Simulation summary

## BaCa2MgSi2O8 in P-3, substitutional Li on the Ca site
HSE06 results
remark: further charges may be stable
acceptor ionization energy (0/-1): 0.85 eV
transition level ε(0/-1) measured down from the CBM: 6.08 eV

## amorphous HfAl2O5, Ru on Al's site, mean over sites
r2SCAN results
remark: the same calculation in HSE06 failed its lab check; a learned potential made the glass
transition level ε(+3/+2) measured from the VBM: -0.25 eV
transition level ε(+2/+1) measured from the VBM: 0.81 eV
transition level ε(+1/0) measured from the VBM: 1.82 eV
acceptor ionization energy (0/-1): 2.76 eV

## TiSi2O6 in C2/c, Si-on-Ti antisite defect
r2SCAN with HSE06 band edges results
transition level ε(+1/0) measured from the VBM: 1.17 eV
donor ionization energy (+1/0): 4.04 eV

## Ca4GeP4 in P42/nmc, Ca-on-Ge antisite defect
DD-RSH-CAM results
transition level ε(+2/0) measured from the VBM: 0.45 eV
transition level ε(+2/0) measured down from the CBM: 0.51 eV
transition level ε(0/-2) measured from the VBM: 0.64 eV
transition level ε(0/-2) measured down from the CBM: 0.32 eV

## LaPS4 in I41/acd, substitutional Cl on the S site, site 32g at 0.1 0.11 0.0
r2SCAN+rVV10 with HSE06 band edges results
transition level ε(+1/0) measured from the VBM: 1.95 eV
donor ionization energy (+1/0): 1.59 eV
acceptor ionization energy (0/-1): 2.02 eV
transition level ε(0/-1) measured down from the CBM: 1.52 eV

## rock salt CaS, substitutional F on the S site
DD-RSH-CAM results
transition level ε(+1/0) measured from the VBM: 4.18 eV
donor ionization energy (+1/0): 0.05 eV

## BaCa(CO3)2 in P21/m, Ca vacancy
HSE06 results
remark: further charges may be stable
transition level ε(-1/-2) measured from the VBM: 1.00 eV
transition level ε(-1/-2) measured down from the CBM: 5.72 eV

## ScTaO4 in Pnc2, interstitial Ta
HSE06 results
transition level ε(+5/+4) measured from the VBM: 3.46 eV
transition level ε(+5/+4) measured down from the CBM: 1.78 eV
transition level ε(+4/+3) measured from the VBM: 3.52 eV
transition level ε(+4/+3) measured down from the CBM: 1.72 eV
transition level ε(+3/+2) measured from the VBM: 4.02 eV
transition level ε(+3/+2) measured down from the CBM: 1.22 eV

## Sc2Te3 in Fddd, Li interstitial defect
HSE06 results
transition level ε(+1/0) measured from the VBM: 0.61 eV
donor ionization energy (+1/0): 0.00 eV

## LiTbSe2 in R-3m, Li on Tb's site
DD-RSH-CAM results
remark: further charges may be stable; 4f levels left out
transition level ε(0/-2) measured from the VBM: 0.78 eV
transition level ε(0/-2) measured down from the CBM: 1.88 eV

## YAlTeO6 in P-31c, substitutional Sb on the Te site
HSE06 results
remark: further charges may be stable
acceptor ionization energy (0/-1): 1.00 eV
transition level ε(0/-1) measured down from the CBM: 4.63 eV

## GeSi7 in P-43m, B on Ge's site
r2SCAN with HSE06 band edges results
acceptor ionization energy (0/-1): 0.05 eV
transition level ε(0/-1) measured down from the CBM: 0.92 eV

## Ag2InAlTe4 in I-4, Te vacancy
DD-RSH-CAM results
transition level ε(+2/0) measured from the VBM: 0.48 eV
transition level ε(+2/0) measured down from the CBM: 1.36 eV
acceptor ionization energy (0/-1): 1.27 eV
transition level ε(0/-1) measured down from the CBM: 0.57 eV
transition level ε(-1/-2) measured from the VBM: 1.40 eV
transition level ε(-1/-2) measured down from the CBM: 0.44 eV

## ordered BaHf0.5Ti0.5O3 in P4mm, substitutional Al on the Hf site
HSE06 results
transition level ε(+1/-1) measured from the VBM: 0.68 eV
transition level ε(+1/-1) measured down from the CBM: 3.38 eV

## TiSnO4 in Cm, Fe on Sn's site, site 2a at 0.68 0 0.65
HSE06 results
transition level ε(-1/-2) measured from the VBM: 3.01 eV
transition level ε(-1/-2) measured down from the CBM: 0.66 eV

## Ge, P substitutional
HSE06 results
remark: further charges may be stable
transition level ε(+1/0) measured from the VBM: 0.77 eV
donor ionization energy (+1/0): 0.00 eV
lab value: Ge (Fd-3m): defect level below the conduction band = 0.012 eV (for P, shallow donor); Ge (diamond, Fd-3m): defect level below the conduction band = 0.012 eV (for P, donor)